First-principles data

Crystal & Space group & Method & Remark & Bulk modulus divided by modulus of rigidity & Longitudinal sound velocity [km s⁻¹] & Speed of sound (transverse waves) [km s⁻¹] & Mean acoustic wave velocity [km s⁻¹] & T_D [K] & Minimum lattice thermal conductivity [W/mK] \\
\hline
V3CrFe2 & Cmmm & r2SCAN meta-GGA & metallic, and in good metals electrons carry most of the heat & 1.11 & 5.77 & 3.69 & 4.06 & 517 & 1.3 \\
ScRh5 & Cmmm & r2SCAN meta-GGA & metallic, and in good metals electrons carry most of the heat & 1.98 & 5.92 & 3.25 & 3.62 & 442 & 1.2 \\
SrCaMg & I4mm & r2SCAN meta-GGA & metallic, and in good metals electrons carry most of the heat & 1.69 & 3.99 & 2.30 & 2.55 & 223 & 0.41 \\
ZrNb2P & Cmcm & r2SCAN meta-GGA & metallic, and in good metals electrons carry most of the heat & 1.81 & 6.44 & 3.63 & 4.04 & 462 & 1.1 \\
Hf2Pt2GaBi & I-42d & r2SCAN meta-GGA & - & 2.35 & 4.06 & 2.12 & 2.37 & 255 & 0.61 \\
SrO2 & I4/mmm & r2SCAN meta-GGA & - & 1.77 & 5.65 & 3.20 & 3.56 & 441 & 1.2 \\
Ba5Sn4 & C2/m & r2SCAN meta-GGA & metallic, and in good metals electrons carry most of the heat & 1.57 & 3.08 & 1.81 & 2.00 & 173 & 0.31 \\
Li2MnSiO4 & Pmn21 & r2SCAN+U & - & 2.03 & 7.02 & 3.83 & 4.27 & 581 & 1.7 \\
Al2Sn(BO3)2F2 & I41/amd & r2SCAN meta-GGA & - & 1.70 & 6.63 & 3.81 & 4.23 & 523 & 1.4 \\
CaSc2ZrO6 & R3 & r2SCAN meta-GGA & - & 2.15 & 7.91 & 4.24 & 4.74 & 607 & 1.7 \\
AgMgGaF6 & P-31c & r2SCAN meta-GGA & - & 3.01 & 4.35 & 2.08 & 2.34 & 294 & 0.84 \\
Sc2RhSi & Amm2 & r2SCAN meta-GGA & metallic, and in good metals electrons carry most of the heat & 2.47 & 5.61 & 2.88 & 3.22 & 366 & 0.92 \\